Computed values

Calculations on the (010) surface of BaZr2F10 (space group C2/c) (ending in 2 F over BaF2) with DFT-r2SCAN yield a surface energy of 0.4 J/m2. Calculations on a (012)-oriented ZnAlON surface (space group I212121) with DFT-r2SCAN yield a surface energy of 1.9 J/m2. Calculations on a (001)-oriented TiZn2In surface (space group P4/mmm) with DFT-r2SCAN yield a surface energy of 1.4 J/m2. With DFT-r2SCAN, we obtain for a (111)-oriented CaAu2Si surface (space group Pnma) (remark: perhaps lowered by a distortion) a surface energy of 0.8 J/m2. With DFT-HSE06, we obtain for the (001) surface of YNiIn2 (space group Cmcm) (10.9 Å film) (remark: doubtful: it includes the strain energy of another functional's geometry) a surface energy of 1.5 J/m2. With PET-OMat-S (machine-learned potential), we obtain for a (10-10)-oriented Ca3Au2AgIn3 surface (space group P-62m) (13.7 Å thick film) a surface energy of 0.7 J/m2. With DFT-r2SCAN, we obtain for the (010) surface of Ca2GaAlO5 (space group Ima2) a surface energy of 1.4 J/m2. With r²SCAN+rVV10, we obtain for a (110)-oriented Ga2BiAs surface (space group I-42d) a surface energy of 0.6 J/m2. With r²SCAN+rVV10, we obtain for a (010)-oriented ZrSiTe4 surface (space group Cmc21) a surface energy of 0.2 J/m2. With DFT-r2SCAN, we obtain for the (20-1) surface of Sr2PtSn2 (space group C2/m) (ending in Sr over Sr and Sn) a surface energy of 0.5 J/m2. With r²SCAN+U, we obtain for the (01-12) surface of GaMoF6 (space group R-3) a surface energy of 0.8 J/m2. Calculations on the (01-18) facet of dysprosium orthogallate (DyGaO3) (space group R3m) with DFT-r2SCAN (remark: may be polar) yield a surface energy of 1.3 J/m2. Calculations on the (001) surface of AcNbO4 (space group I41/a) with DFT-r2SCAN yield a surface energy of 0.8 J/m2. Calculations on a (101)-oriented LuCuSe2 surface (space group C2/m) with DFT-r2SCAN yield a surface energy of 0.4 J/m2. With DFT-r2SCAN, we obtain for the (121) surface of CaPdCu (space group Imma) a surface energy of 1.1 J/m2. Calculations on a (11-20)-oriented AuInSb surface (space group P3m1) (6.1 Å thick film) with DFT (LDA) (remark: doubtful: it includes the strain energy of another functional's geometry) yield a surface energy of 0.8 J/m2.